First-principles data

| crystal | symmetry | method | result |
|---|---|---|---|
| TiGeO$_{3}$ | R$\bar{3}$ | DFT-r2SCAN | conventional cell volume (hexagonal axes, 30 atoms) 438.3 Å³ |
| Ga$_{3}$Ge | Fm$\bar{3}$m | DFT-r2SCAN | conventional cell volume (16 atoms) 296.1 Å³; volume per atom 18.51 Å³ |
| InNiZr$_{2}$Li | Cmmm | PET-OMat-S (machine-learned potential) | conventional cell volume (Z = 4) 372.4 Å³; volume per atom 18.62 Å³ |
| Al$_{7}$PBi$_{2}$Sb$_{4}$ | R3m | DFT-r2SCAN | conventional cell volume (hexagonal axes) 1212 Å³; number of atoms in the cell 42 |
| NbTi$_{3}$CN$_{3}$ | P4/mmm | mBEEF | conventional cell volume (8 atoms) 79.17 Å³ |
| argyrodite Cu$_{8}$SiS$_{6}$ | - | DFT-HSE06 | conventional cell volume (30 atoms) 474.9 Å³; volume per atom 15.83 Å³ |
| 1T-TiLiSe$_{2}$ | - | DFT (LDA) | conventional cell volume 68.57 Å³; number of formula units Z 1; volume per atom 17.14 Å³ |
| La3Sb2S | P-3m1 | DFT-r2SCAN | conventional cell volume 191.3 Å³; number of formula units Z 1; volume per atom 31.88 Å³ |
| Cu2InScO4 | C2/m | DFT-PBEsol | conventional cell volume (Z = 2) 211.1 Å³; volume per atom 13.19 Å³ |
| AlCu$_{2}$Ti | Pm$\bar{3}$m | DFT-r2SCAN | conventional cell volume (16 atoms) 217.5 Å³; volume per atom 13.59 Å³ |
| thortveitite-type scandium pyrogermanate | - | rigid-ion Morse (force field) | conventional cell volume (Z = 2) 276.9 Å³; volume per atom 12.59 Å³ |
| Au$_{2}$MgLi$_{3}$ | P$\bar{3}$m1 | DFT-r2SCAN | conventional cell volume (6 atoms) 96.54 Å³ |
| LiH3Si2O6 | Fdd2 | DFT-PBEsol | conventional cell volume 1912 Å³; number of atoms in the cell 192; volume per atom 9.960 Å³ |
| hexagonal bismuth(III) phosphate | P3$_{1}$21 | DFT-PBE | conventional cell volume (Z = 3) 284.4 Å³ |
| C$_{18}$H$_{16}$Cl$_{2}$N$_{4}$O$_{2}$Se$_{2}$ | P$\bar{1}$ | rVV10 | conventional cell volume 480.8 Å³; number of formula units Z 1; volume per atom 10.93 Å³ |
| Ag2HgGeTe4 | I-4 | DFT-HSE06 | conventional cell volume (16 atoms) 518.9 Å³; volume per atom 32.43 Å³ |